Computed values

monoclinic BiSb₃Se₅S (space group Pm, #6) was studied in rev-vdW-DF2, where its unit cell volume equals 542.1 Å³ and its number of atoms in the cell equals 20.
cubic V₆MnSn (space group Pm3̄, #200) was studied in r²SCAN, where its unit cell volume equals 112.6 Å³ and its number of formula units Z equals 1.
Within r²SCAN, orthorhombic SrCa₃Mn₄O₁₂ (space group Pmc2₁, #26) is found to have a conventional cell volume of 417.2 Å³, a number of formula units Z of 2 and a volume per atom of 10.43 Å³.
Within r2SCAN+D3(BJ)+SOC, hexagonal ZrMoN₂ (space group P6̄m2, #187) is found to have a volume of the conventional unit cell (4 atoms) of 43.33 Å³.
tetragonal Nd₃Ru₄Os₂P₆ (space group I4/mmm, #139) was studied in r²SCAN, where its conventional cell volume (30 atoms) equals 497.4 Å³ and its volume per atom equals 16.58 Å³.
monoclinic ScTa₂₄As₁₆S₁₆ (space group Pm, #6) was studied in r²SCAN, where its volume of the conventional unit cell equals 1047 Å³ and its number of formula units Z equals 1.
orthorhombic BST 50/50 (space group Pmm2, #25) was studied in SevenNet-0 (machine-learned potential), where its unit-cell volume (10 atoms) equals 129.5 Å³.
WMo3Se8 (space group Pmm2) was studied in rev-vdW-DF2, where its volume of the unit cell equals 246.4 Å³, its number of formula units Z equals 1 and its volume per atom equals 20.53 Å³.
Within PET-OMAD-S (machine-learned potential), cubic Mo₆TiPt (space group Pm3̄, #200) is found to have a conventional cell volume (8 atoms) of 123.0 Å³ and a volume per atom of 15.38 Å³.
Within GGA-PBEsol, monoclinic AuAsO₂ (space group P2₁/m, #11) is found to have a cell volume V (Z = 2) of 115.7 Å³.
Within PET-OMAD-S (machine-learned potential), rhombohedral In₂Al₃AsP₄ (space group R3m, #160) is found to have a conventional cell volume (hexagonal axes) of 685.1 Å³ and a number of formula units Z of 3.
Cd6Se5S (space group P31m) was studied in GGA-PBEsol, where its cell volume (12 atoms) equals 330.3 Å³.
infinite-layer SrCuO₂ was studied in r2SCAN+U, where its unit cell volume (Z = 1) equals 52.84 Å³.
trigonal MgZnSeS (space group P3m1, #156) was studied in r2SCANh, where its unit-cell volume equals 91.08 Å³ and its number of formula units Z equals 1.
cubic KLaO₂ (space group Fd3̄m, #227) was studied in r²SCAN, where its unit cell volume equals 1178 Å³ and its number of formula units Z equals 16.
Within GGA-PBEsol, Mg2HfZr3In6 (space group I4mm) is found to have a conventional cell volume of 514.4 Å³, a number of formula units Z of 2 and a volume per atom of 21.43 Å³.
Within HSE06+D3, monoclinic Y₁₂In₁₁GaS₃₆ (space group Pm, #6) is found to have a unit-cell volume (Z = 1) of 1558 Å³.
rhombohedral dimolybdenum trioxide (space group R3̄c, #167) was studied in PET-OMAD-S (machine-learned potential), where its cell volume (hexagonal axes) equals 311.9 Å³, its number of formula units Z equals 6 and its volume per atom equals 10.40 Å³.
BaSrAsI (space group R3m) was studied in r2SCAN+SOC, where its unit cell volume (hexagonal axes, 12 atoms) equals 469.6 Å³ and its volume per atom equals 39.13 Å³.
tetragonal Cs₂N₃Cl (space group P4/mbm, #127) was studied in GGA-PBEsol, where its unit-cell volume (Z = 2) equals 302.9 Å³.
Within PET-MAD-S 1.6 (machine-learned potential), TaN (space group P-62m) is found to have a unit cell volume of 68.71 Å³, a number of formula units Z of 3 and a volume per atom of 11.45 Å³.
orthorhombic MoPt₆Ni₅ (space group Immm, #71) was studied in GGA-PBEsol, where its volume of the unit cell (Z = 2) equals 315.6 Å³ and its volume per atom equals 13.15 Å³.
Within r²SCAN, tetragonal nickel tantalate (space group P4̄2₁m, #113) is found to have a cell volume V of 204.8 Å³, a number of atoms in the cell of 18 and a volume per atom of 11.38 Å³.
Within r²SCAN, tetragonal ZrMnPd₆ (space group P4/mmm, #123) is found to have a cell volume of 123.8 Å³ and a number of formula units Z of 1.